crystal & symmetry & method & result \\
\hline
Sr$_2$CaSe$_3$ & #164 & r2SCAN+rVV10 & single-axis rms displacement u$_{rms}$ (Sr, 298 K) 0.095 angstrom; single-axis rms displacement u$_{rms}$ (Ca, 298 K) 0.100 angstrom; single-axis rms displacement u$_{rms}$ (Se, 298 K) 0.094 angstrom \\
Zr$_5$Pb$_3$Si & #193 & r2SCAN meta-GGA & single-axis rms displacement u$_{rms}$ (Zr, 298 K) 0.076 angstrom; single-axis rms displacement u$_{rms}$ (Pb, 298 K) 0.074 angstrom; single-axis rms displacement u$_{rms}$ (Si, 298 K) 0.085 angstrom \\
Cs$_2$TlFeF$_6$ & #225 & r2SCAN+U & single-axis rms displacement u$_{rms}$ (Cs, 298 K) 0.154 angstrom; single-axis rms displacement u$_{rms}$ (Tl, 298 K) 0.122 angstrom; single-axis rms displacement u$_{rms}$ (Fe, 298 K) 0.102 angstrom; single-axis rms displacement u$_{rms}$ (F, 298 K) 0.230 angstrom \\
double perovskite Ba$_2$TmRuO$_6$ & - & r2SCAN meta-GGA & single-axis rms displacement u$_{rms}$ (Ba, 298 K) 0.080 angstrom; single-axis rms displacement u$_{rms}$ (Tm, 298 K) 0.056 angstrom; single-axis rms displacement u$_{rms}$ (Ru, 298 K) 0.050 angstrom; single-axis rms displacement u$_{rms}$ (O, 298 K) 0.087 angstrom \\
CuGaTeSe & #9 & r2SCAN+rVV10 & single-axis rms displacement u$_{rms}$ (Cu, 298 K) 0.124 angstrom; single-axis rms displacement u$_{rms}$ (Ga, 298 K) 0.103 angstrom; single-axis rms displacement u$_{rms}$ (Te, 298 K) 0.098 angstrom; single-axis rms displacement u$_{rms}$ (Se, 298 K) 0.098 angstrom \\
NaGdO$_2$ & #141 & r2SCAN meta-GGA & single-axis rms displacement u$_{rms}$ (Na, 298 K) 0.137 angstrom; single-axis rms displacement u$_{rms}$ (Gd, 298 K) 0.068 angstrom; single-axis rms displacement u$_{rms}$ (O, 298 K) 0.083 angstrom \\
CuFeAsO$_6$ & #15 & r2SCAN+U & single-axis rms displacement u$_{rms}$ (Cu, 298 K) 0.079 angstrom; single-axis rms displacement u$_{rms}$ (Fe, 298 K) 0.060 angstrom; single-axis rms displacement u$_{rms}$ (As, 298 K) 0.061 angstrom; single-axis rms displacement u$_{rms}$ (O, 298 K) 0.074 angstrom \\
Sc$_3$ZrN$_4$ & #65 & r2SCAN meta-GGA & single-axis rms displacement u$_{rms}$ (Sc, 298 K) 0.054 angstrom; single-axis rms displacement u$_{rms}$ (Zr, 298 K) 0.050 angstrom; single-axis rms displacement u$_{rms}$ (N, 298 K) 0.060 angstrom \\